First-principles data

With DFT-r2SCAN, we obtain for monoclinic RuAsTe (space group P2_1/c) (300 K) a heat-carrier mean free path (median) of 83 nm, a median v_g (heat carriers) of 2.8 km/s and a τ_median of heat-conducting phonons of 29 ps.

Calculations on CoPtF6 (space group P-31c) (at 600 K) with r²SCAN+U yield a heat-carrier mean free path (median) of 12 nm, a median v_g (heat carriers) of 2.2 km/s and a τ_median of heat-conducting phonons of 5.2 ps.

Calculations on trigonal Zn2SrN2 (space group P-3m1) (600 K) with DFT-r2SCAN yield a heat-carrier mean free path (median) of 13 nm, a median v_g (heat carriers) of 3.2 km/s and a τ_median of heat-conducting phonons of 3.3 ps.

With DFT-r2SCAN, we obtain for tetragonal V4Ag2SrO12 (space group P4/nbm) (300 K) a heat-carrier mean free path (median) of 7.0 nm, a median v_g (heat carriers) of 1.9 km/s and a τ_median of heat-conducting phonons of 3.8 ps.

Calculations on trigonal germanium monosulfide (GeS) (space group P3m1) (600 K) with r²SCAN+rVV10 yield a heat-carrier mean free path (median) of 13 nm, a median v_g (heat carriers) of 2.4 km/s and a τ_median of heat-conducting phonons of 4.5 ps.

With r²SCAN+U, we obtain for 6H-WCr2Ba3O9 (space group P6_3/mmc) (300 K) a heat-carrier mean free path (median) of 66 nm, a median v_g (heat carriers) of 3.1 km/s and a τ_median of heat-conducting phonons of 17 ps.

With r²SCAN+rVV10, we obtain for tetragonal cadmium diarsenide (CdAs2) (space group P4_12_12) (300 K) a heat-carrier mean free path (median) of 180 nm, a median v_g (heat carriers) of 1.9 km/s and a τ_median of heat-conducting phonons of 68 ps.

Calculations on LiInRh4O8 (space group F-43m) (at 600 K) with DFT-r2SCAN yield a heat-carrier mean free path (median) of 49 nm, a median v_g (heat carriers) of 3.0 km/s and a τ_median of heat-conducting phonons of 15 ps.

Calculations on Sr3BiN (space group P63/mmc) (at 600 K) with r²SCAN+rVV10 yield a heat-carrier mean free path (median) of 6.9 nm, a median v_g (heat carriers) of 2.2 km/s and a τ_median of heat-conducting phonons of 2.8 ps.

Calculations on Mn4Ta2O9 (space group P-3c1) (at 600 K) with r²SCAN+U yield a heat-carrier mean free path (median) of 14 nm, a median v_g (heat carriers) of 2.7 km/s and a τ_median of heat-conducting phonons of 3.4 ps.

Calculations on orthorhombic GaMnSe3 (space group Cmc2_1) (300 K) with r²SCAN+rVV10 yield a heat-carrier mean free path (median) of 23 nm, a median v_g (heat carriers) of 1.7 km/s and a τ_median of heat-conducting phonons of 14 ps.

With r²SCAN+rVV10, we obtain for orthorhombic ErCsSiS4 (space group P2_12_12_1) (600 K) a heat-carrier mean free path (median) of 5.5 nm, a median v_g (heat carriers) of 1.6 km/s and a τ_median of heat-conducting phonons of 3.6 ps.

With r²SCAN+U, we obtain for MnZr4(PO4)6 (space group R-3) (at 300 K) a heat-carrier mean free path (median) of 18 nm, a median v_g (heat carriers) of 3.1 km/s and a τ_median of heat-conducting phonons of 3.3 ps.

Calculations on tetragonal AlCuGeS4 (space group I-4) (600 K) with DFT-r2SCAN yield a heat-carrier mean free path (median) of 65 nm, a median v_g (heat carriers) of 2.9 km/s and a τ_median of heat-conducting phonons of 21 ps.

With r²SCAN+rVV10, we obtain for monoclinic scandium(III) telluride (Sc2Te3) (space group C2/m) (300 K) a heat-carrier mean free path (median) of 55 nm, a median v_g (heat carriers) of 1.9 km/s and a τ_median of heat-conducting phonons of 26 ps.

Calculations on Cu2ScGaO4 (space group P-3m1) (at 300 K) with DFT-r2SCAN yield a heat-carrier mean free path (median) of 62 nm, a median v_g (heat carriers) of 3.7 km/s and a τ_median of heat-conducting phonons of 15 ps.

Calculations on rhombohedral VCrO3 (space group R-3) (600 K) with r²SCAN+U yield a heat-carrier mean free path (median) of 24 nm, a median v_g (heat carriers) of 4.3 km/s and a τ_median of heat-conducting phonons of 4.9 ps.

With r²SCAN+rVV10, we obtain for orthorhombic Ba5P2O2 (space group Ima2) (300 K) a heat-carrier mean free path (median) of 4.0 nm, a median v_g (heat carriers) of 1.6 km/s and a τ_median of heat-conducting phonons of 3.1 ps.

Calculations on AcSI (space group R-3m) (at 600 K) with r²SCAN+rVV10 yield a heat-carrier mean free path (median) of 15 nm, a median v_g (heat carriers) of 1.4 km/s and a τ_median of heat-conducting phonons of 9.9 ps.

Calculations on tetragonal ordered Hg0.5Cd0.5S (space group P-4m2) (300 K) with r²SCAN+rVV10 yield a heat-carrier mean free path (median) of 6.1 nm, a median v_g (heat carriers) of 1.4 km/s and a τ_median of heat-conducting phonons of 4.0 ps.

With r²SCAN+U, we obtain for rhombohedral VY3O6 (space group R-3) (300 K) a heat-carrier mean free path (median) of 24 nm, a median v_g (heat carriers) of 3.2 km/s and a τ_median of heat-conducting phonons of 6.7 ps.

With r²SCAN+rVV10, we obtain for monoclinic PdSe2O5 (space group C2/c) (600 K) a heat-carrier mean free path (median) of 11 nm, a median v_g (heat carriers) of 2.1 km/s and a τ_median of heat-conducting phonons of 5.1 ps.

Calculations on triclinic antimony trisulfide (Sb2S3) (space group P-1) (300 K) with r²SCAN+rVV10 yield a heat-carrier mean free path (median) of 16 nm, a median v_g (heat carriers) of 1.4 km/s and a τ_median of heat-conducting phonons of 11 ps.

Calculations on tetragonal triiron boride (space group I-4) (600 K) with DFT-r2SCAN yield a heat-carrier mean free path (median) of 19 nm, a median v_g (heat carriers) of 3.5 km/s and a τ_median of heat-conducting phonons of 4.6 ps.